Computed values

With DFT-r2SCAN, we obtain for NaLaNb4O12 [Pmm2] a unit cell volume of 481.0 Å³ and a number of atoms in the cell of 36. Calculations on rock-salt titanium carbide with rSCAN yield a unit cell volume of 80.75 Å³, a number of atoms in the cell of 8 and a volume per atom of 10.09 Å³.